{"compound": "SmRh6Ge4", "space_group": "P-6m2", "method": "DFT-r2SCAN", "Im ε_inter at ħω = 3 eV": 15, "Im ε_inter at ħω = 5 eV": 9.7}
{"compound": "YPd2", "space_group": "P6/mmm, #191", "method": "DFT-r2SCAN", "Im ε_inter at ħω = 0.5 eV": 8.8, "Im ε_inter at ħω = 0.75 eV": 12, "Im ε_inter at ħω = 1 eV": 14, "Im ε_inter at ħω = 1.25 eV": 15, "Im ε_inter at ħω = 1.5 eV": 17, "Im ε_inter at ħω = 2 eV": 24}
{"compound": "BiSb3", "space_group": "R-3m", "method": "r²SCAN+rVV10", "Im ε_inter at ħω = 3 eV": 12, "Im ε_inter at ħω = 5 eV": 4.5}
{"compound": "Fe2Rh", "space_group": "Cmmm", "method": "DFT-r2SCAN", "Im ε_inter at ħω = 0.5 eV": 36, "Im ε_inter at ħω = 0.75 eV": 58, "Im ε_inter at ħω = 1 eV": 39, "Im ε_inter at ħω = 1.25 eV": 31, "Im ε_inter at ħω = 1.5 eV": 28, "Im ε_inter at ħω = 2 eV": 25}
{"compound": "Pd3PtSi4", "space_group": "Pm, #6", "method": "DFT-r2SCAN", "Im ε_inter at ħω = 3 eV": 15, "Im ε_inter at ħω = 5 eV": 9.7}
{"compound": "DyCuGe", "space_group": "P63mc, #186", "method": "DFT-r2SCAN", "Im ε_inter at ħω = 3 eV": 8.5, "Im ε_inter at ħω = 5 eV": 10}
{"compound": "Hf2TiC2", "space_group": "C2/m, #12", "method": "DFT-r2SCAN", "Im ε_inter at ħω = 0.5 eV": 32, "Im ε_inter at ħω = 0.75 eV": 30, "Im ε_inter at ħω = 1 eV": 25, "Im ε_inter at ħω = 1.25 eV": 24, "Im ε_inter at ħω = 1.5 eV": 20, "Im ε_inter at ħω = 2 eV": 12}
{"compound": "Fe2Ge3", "space_group": "R-3c, #167", "method": "DFT-r2SCAN", "Im ε_inter at ħω = 0.5 eV": 25, "Im ε_inter at ħω = 0.75 eV": 19, "Im ε_inter at ħω = 1 eV": 20, "Im ε_inter at ħω = 1.25 eV": 17, "Im ε_inter at ħω = 1.5 eV": 18, "Im ε_inter at ħω = 2 eV": 26}
{"compound": "RhPdZn6", "space_group": "Fmmm, #69", "method": "DFT-r2SCAN", "Im ε_inter at ħω = 3 eV": 11, "Im ε_inter at ħω = 5 eV": 8.1}
{"compound": "Ca4Sn5Ge2", "space_group": "P2/m, #10", "method": "DFT-r2SCAN", "Im ε_inter at ħω = 3 eV": 11, "Im ε_inter at ħω = 5 eV": 5.5}
{"compound": "Y3Mg3RhIr2", "space_group": "P-62m, #189", "method": "DFT-r2SCAN", "Im ε_inter at ħω = 0.5 eV": 36, "Im ε_inter at ħω = 0.75 eV": 47, "Im ε_inter at ħω = 1 eV": 36, "Im ε_inter at ħω = 1.25 eV": 41, "Im ε_inter at ħω = 1.5 eV": 32, "Im ε_inter at ħω = 2 eV": 20}
{"compound": "SrMg3Ir", "space_group": "Pm-3m, #221", "method": "DFT-r2SCAN", "Im ε_inter at ħω = 0.5 eV": 2.8, "Im ε_inter at ħω = 0.75 eV": 9.8, "Im ε_inter at ħω = 1 eV": 5.3, "Im ε_inter at ħω = 1.25 eV": 4.1, "Im ε_inter at ħω = 1.5 eV": 3.9, "Im ε_inter at ħω = 2 eV": 11}